Simulation summary

Crystal  Space group  Theory  Result
WP  P$\bar{6}$m2  r2SCAN, harmonic  r2SCAN ratio of the top to the bottom of the first phonon gap (1 if gapless) 1.58; E$_{ZPE}$ (r2SCAN) 50.0 meV atom⁻¹; lattice vibrational entropy (r2SCAN, T = 298 K) 47.6 J/(mol K)
Sc$_{10}$Ge$_3$Te$_3$  P$\bar{6}$2m  r2SCAN  energy above the convex hull 56 meV atom⁻¹; cohesive energy 4.59 eV/atom; total density of states (TDOS) at E$_F$ 0.53 per eV per atom; γ$_{band}$ 19.8 mJ/(mol K²); density 5.11 g/cm^3; heat of formation with spin-orbit effects included -0.918 eV/atom
Sc$_2$TiPtN  P4/mmm  PBEsol+DMFT  Sommerfeld parameter γ 10.850 mJ/(mol K²)
ZrTaTe$_4$  P$\bar{3}$m1  r2SCAN+rVV10  energy above the convex hull 43 meV atom⁻¹; cohesive energy 4.76 eV/atom; total density of states (TDOS) at E$_F$ 0.57 per eV per atom; γ$_{band}$ 8.10 mJ/(mol K²); density 7.51 g/cm^3; heat of formation with spin-orbit effects included -0.696 eV/atom